Computed values

a Re(0001) coating on Al-ended LiAlO₂(101) was studied in r²SCAN+rVV10, where its metal–substrate distance equals 1.77 Å.
Within r²SCAN+rVV10, a Rh(001) coating on ZnTiO₃(10−14) is found to have a metal–substrate distance of 1.48 Å.
a Tl(0001) coating on NaCl(001) was studied in r²SCAN+rVV10, where its metal–substrate distance equals 3.54 Å.